formula	symmetry	method	result
tetragonal Ni2CoCuIn8	P422, no. 89	DFT (PBEsol)	cell volume (Z = 1) 218.7 Å³; volume per atom 18.22 Å³
tetragonal LaScAl2O6	I-42m, no. 121	SevenNet-l3i5+D3(BJ) (machine-learned potential)	volume of the unit cell (20 atoms) 203.2 Å³
L10 FePt	P4/mmm	BLYP	cell volume V (Z = 1) 29.56 Å³; volume per atom 14.78 Å³
orthorhombic Ni2Sn	Pmmn, no. 59	PET-OMat-S (machine-learned potential)	conventional cell volume (6 atoms) 86.65 Å³